{"formula": "Ti2ZnAl(110) surface", "sg": "No. 123", "case": "slab thickness = 3.9 Å", "xc": "PBEsol+DMFT", "γ [mJ/(mol K²)]": 50.60}
{"formula": "Na2LiNiH6", "sg": "No. 225", "xc": "PBEsol+DMFT", "γ [mJ/(mol K²)]": 6.54}
{"formula": "VZn5", "sg": "No. 65", "xc": "PBEsol+DMFT", "γ [mJ/(mol K²)]": 14.148}
{"formula": "La2NiLiGe4", "sg": "No. 38", "xc": "PBEsol+DMFT", "γ [mJ/(mol K²)]": 6.696}
{"formula": "LaY2Co4Pb2", "sg": "C2/m", "xc": "PBEsol+DMFT", "γ [mJ/(mol K²)]": 51.867}
{"formula": "Ta2VGe6", "sg": "No. 21", "xc": "PBEsol+DMFT", "γ [mJ/(mol K²)]": 13.869}
{"formula": "cubic perovskite SrNbO3", "case": "under 15 GPa pressure", "xc": "PBEsol+DMFT", "γ [mJ/(mol K²)]": 3.570}
{"formula": "Hf4RhZn", "sg": "No. 123", "case": "(001) plane strained biaxially by +2%", "xc": "PBEsol+DMFT", "γ [mJ/(mol K²)]": 8.334}
{"formula": "Ti", "sg": "No. 223", "xc": "PBEsol+DMFT", "γ [mJ/(mol K²)]": 11.96, "experimental value": "Ti (α, A3, P63/mmc): Sommerfeld coefficient = 3.3 mJ/(mol K²)"}
{"formula": "Ru4CoAu4", "sg": "No. 139", "case": "(100) plane strained biaxially by -2.4%", "xc": "PBEsol+DMFT", "γ [mJ/(mol K²)]": 70.128}
{"formula": "TiWRhGa", "sg": "No. 44", "xc": "PBEsol+DMFT", "γ [mJ/(mol K²)]": 12.124}
{"formula": "TiMo4In", "sg": "No. 216", "xc": "PBEsol+DMFT", "γ [mJ/(mol K²)]": 13.122}
{"formula": "ZrRuPdGa", "sg": "I-4m2", "xc": "PBEsol+DMFT", "γ [mJ/(mol K²)]": 2.904}
{"formula": "Co3Cu3Sn2", "sg": "No. 47", "case": "ε_[010] = +1%, uniaxial", "xc": "PBEsol+DMFT", "γ [mJ/(mol K²)]": 41.064}
{"formula": "WNi4", "sg": "R-3m", "xc": "PBEsol+DMFT", "γ [mJ/(mol K²)]": 51.85}
{"formula": "Nb6CuAsP", "sg": "No. 174", "case": "(0001) plane strained biaxially by -1.2%", "xc": "PBEsol+DMFT", "γ [mJ/(mol K²)]": 22.131}
{"formula": "BaRh2Cd", "sg": "No. 166", "xc": "PBEsol+DMFT", "γ [mJ/(mol K²)]": 5.456}
{"formula": "LaRh2B2O", "sg": "No. 139", "case": "sheared by +1.5% between the [110] and [001] axes", "xc": "PBEsol+DMFT", "γ [mJ/(mol K²)]": 5.040}
{"formula": "CoPt2Ni", "sg": "No. 139", "xc": "PBEsol+DMFT", "γ [mJ/(mol K²)]": 64.48}
{"formula": "Ni2P", "sg": "No. 189", "xc": "PBEsol+DMFT", "γ [mJ/(mol K²)]": 5.328}
{"formula": "Pt2Pd2Mg", "sg": "No. 71", "xc": "PBEsol+DMFT", "γ [mJ/(mol K²)]": 8.820}
{"formula": "Cr9Co2Ir", "sg": "Immm", "xc": "PBEsol+DMFT", "γ [mJ/(mol K²)]": 75.20}
{"formula": "TiWNbC3", "sg": "No. 156", "xc": "PBEsol+DMFT", "γ [mJ/(mol K²)]": 5.352}
{"formula": "YCrRh6", "sg": "No. 123", "xc": "PBEsol+DMFT", "γ [mJ/(mol K²)]": 21.952}